DFT results

According to DFT-r2SCAN, Pt5Cu3 (R-3m) has a permittivity at 633 nm (ε1) of -16 and a permittivity at 633 nm (ε2) of 17.
According to DFT-r2SCAN, ThAu2In (Fm-3m) has a permittivity at 633 nm (ε1) of -9.2 and a permittivity at 633 nm (ε2) of 7.8.
According to DFT-r2SCAN, ScIrZn (P-62m) has a permittivity at 633 nm (ε1) of -3.5 and a permittivity at 633 nm (ε2) of 12.
At the DFT-r2SCAN level, Sc5Rh2PdIn2 (P4/mbm) shows a permittivity at 633 nm (ε1) of -0.66 and a permittivity at 633 nm (ε2) of 20.
According to DFT-r2SCAN, NiAuS2 (R-3m) has a permittivity at 633 nm (ε1) of 8.1 and a permittivity at 633 nm (ε2) of 9.3.
At the DFT-r2SCAN level, Sr2RhSn2 (C2/m) shows a permittivity at 633 nm (ε1) of 1.1 and a permittivity at 633 nm (ε2) of 14.
At the DFT-r2SCAN level, HfZrV2As2 (I4mm) shows a permittivity at 633 nm (ε1) of 4.5 and a permittivity at 633 nm (ε2) of 25.
At the DFT-r2SCAN level, Sc2RuCuGa4 (Amm2) shows a permittivity at 633 nm (ε1) of 1.0 and a permittivity at 633 nm (ε2) of 22.
According to DFT-r2SCAN, Mn5PdS8 (F-43m) has a permittivity at 633 nm (ε1) of 5.1 and a permittivity at 633 nm (ε2) of 8.2.
According to DFT-r2SCAN, Y2IrSn (P4/mmm) has a permittivity at 633 nm (ε1) of -2.4 and a permittivity at 633 nm (ε2) of 18.
According to DFT-r2SCAN, BaMg4In2 (R-3m) has a permittivity at 633 nm (ε1) of -3.0 and a permittivity at 633 nm (ε2) of 29.
According to DFT-r2SCAN, Ba3SrGa3 (P6_3/mmc) has a permittivity at 633 nm (ε1) of 2.9 and a permittivity at 633 nm (ε2) of 18.
At the r²SCAN+rVV10 level, Nd3TiSb5 (P6_3/mcm) shows a permittivity at 633 nm (ε1) of 5.6 and a permittivity at 633 nm (ε2) of 23.
At the DFT-r2SCAN level, Ti2Zn3 (I4/mmm) shows a permittivity at 633 nm (ε1) of -0.92 and a permittivity at 633 nm (ε2) of 19.
At the DFT-r2SCAN level, Y3Zn11 (Immm) shows a permittivity at 633 nm (ε1) of -8.6 and a permittivity at 633 nm (ε2) of 19.
At the DFT-r2SCAN level, LaPdCuGa2 (I-4m2) shows a permittivity at 633 nm (ε1) of -5.4 and a permittivity at 633 nm (ε2) of 11.